{"formula": "Fr2AgGaF6", "sg": "Fm-3m", "xc": "PBEsol", "lowest ω_opt(Γ) (< 0 if imaginary) [1/cm]": 58.23, "mean clamped-ion dielectric constant": 2.877, "long-wavelength index of refraction (isotropic average)": 1.696, "signed birefringence (n_ε − n_ω)": 0.000}
{"formula": "C13H8F2O", "sg": "C2/c", "xc": "r²SCAN+rVV10", "splitting of the top two valence bands [eV]": 0.00}
{"formula": "K2MnU3O11", "sg": "R-3c", "xc": "HSE06", "calculated band gap [eV]": 3.09}
{"formula": "BaAu2", "sg": "I4_1/amd", "xc": "r2SCAN", "barium electric field gradient (V_zz) [×10²¹ V/m²]": 4.30, "asymmetry parameter η of the Ba EFG tensor": 0.00, "abs(C_Q) for Ba [MHz]": 24.6, "highest ν_NQR(Ba) [MHz]": 12.3}
{"formula": "AgZnAl2", "sg": "R-3m", "xc": "r2SCAN", "λ_ep": 0.40, "partial λ of the lowest three phonon branches relative to λ_tot [%]": 35, "critical temperature for superconductivity [K]": 0.26, "superconducting critical temperature T_c (anisotropic calculation) [K]": 0.30, "McMillan superconducting critical temperature [K]": 0.32, "superconducting transition temperature from the Allen–Dynes formula [K]": 0.32}
{"formula": "L12 Pd3Sn", "sg": "Pm-3m", "case": "(110) surface, ending in half a plane of PdSn over 2 Pd", "xc": "r2SCAN", "γ_surf [J/m2]": 1.50}
{"formula": "Ac2Hg3O6", "sg": "C2/m", "xc": "r2SCAN", "conduction-band effective mass [mₑ]": 0.53}
{"formula": "TaMoCuAl8", "sg": "Cm", "case": "neutral Al vacancy (VAl) (next to 8 Al, 2 Cu and 2 Ta), supercell of 33 atoms", "xc": "r2SCAN", "D(E) averaged from about 0.4 eV below to about 0.4 eV above E_F [states/eV per atom]": 0.300}
{"formula": "AlCm3S6", "sg": "Cmc21", "xc": "r2SCAN", "size of the spin moment μ_S per curium atom with spin-orbit interaction included [μ_B]": 6.51}
{"formula": "Mg4IrCu", "sg": "I422", "xc": "r2SCAN", "lightness (L*)": 82, "a* value": 0.00}
{"formula": "LaAg", "sg": "Cmcm", "xc": "r2SCAN", "E_f [eV per atom]": -0.26}
{"formula": "V(110)/TiO2(101) (rutile structure) stack", "xc": "r²SCAN+rVV10", "remark": "this method failed a lab check: a work of adhesion's change between two substrates", "work of separation (WoS) [J/m2]": 3.32, "work of adhesion (capped at twice the metal surface energy) [J/m2]": 3.32, "contact angle (CA) [degrees]": 82.3}
{"formula": "iridium trifluoride (IrF3)", "sg": "R-3c", "case": "Cu in an interstitial position (Cu(i))", "xc": "r²SCAN with HSE06 band edges", "zero-phonon line for hole capture in charge state 0 [eV]": 1.92, "reorganisation energy λ for hole capture by a centre of charge 0 [eV]": 1.20, "free-to-bound emission peak (radiative hole capture, initial q = 0) [eV]": 0.72, "emission linewidth at 300 K for hole capture by the 0 charge state [eV]": 0.60}
{"formula": "Ag2GaGeSe4", "sg": "I-4", "xc": "r²SCAN+rVV10", "abs(C_Q) for Ge [MHz]": 2.13, "highest ν_NQR(Ge) [MHz]": 0.354, "selenium electric field gradient (V_zz) [×10²¹ V/m²]": -19.3, "asymmetry parameter η of the Se EFG tensor": 0.88}
{"formula": "InTaF6", "sg": "P2/c", "xc": "HSE06", "calculated band gap [eV]": 4.62}
{"formula": "AgCd2GaSe4", "sg": "Cm", "xc": "HSE06+D3", "E_f [eV per atom]": -0.56}
{"formula": "BaMgIn3", "sg": "I-4m2", "case": "3 GPa", "xc": "HSE06", "calculated band gap [eV]": 0.00}
{"formula": "D0a TaNi3", "case": "600 K", "xc": "r2SCAN", "cubic anharmonicity of the forces at classical thermal amplitudes as a percentage of the harmonic term": 19, "percentage contribution of four-phonon processes to the scattering of heat-carrying phonons": 8, "coherences' conductivity κ_C as a percentage of total lattice thermal conductivity": 5}
{"formula": "C8H7NdO9", "sg": "P-1", "case": "(011) facet, H-terminated, with a half layer of H and O beneath, from the bulk band edges", "xc": "r²SCAN+rVV10", "remark": "4f levels left out", "surface ionization energy [eV]": 6.59}
{"formula": "AsTeSe4", "sg": "C2/m", "xc": "r²SCAN+rVV10", "average Bader charge of As [e]": 0.63, "average Bader charge of Te [e]": 0.87, "average Bader charge of Se [e]": -0.38}
{"formula": "ScZrIrPd", "sg": "F-43m", "xc": "r2SCAN", "interband contribution to ε_2 at 3 eV": 7.3, "interband contribution to ε_2 at 5 eV": 13}
{"formula": "Cd4BeS5", "sg": "I-4", "xc": "r²SCAN+rVV10", "bulk modulus B [GPa]": 69}
{"formula": "GdHoCu2O2S2", "sg": "P4mm", "xc": "r²SCAN shifted to the HSE06 gap", "RI at 589 nm (polarization ⊥ c)": 2.69, "index of refraction along c at a wavelength of 589 nm": 2.56}
{"formula": "Ru3IrO8", "sg": "Immm", "xc": "r2SCAN", "average volume per atom [Å³/atom]": 10.5}